Task: estimate the r²SCAN+U result for Ba2CoRuO6 (Cm).
Answer: magnetisation 0.32 T

Q: What does r²SCAN give for Ag<sub>4</sub>InF<sub>8</sub> (R-3m)?
A: The magnetisation is 0.052 T and the spin polarisation at Fermi level is -100 %.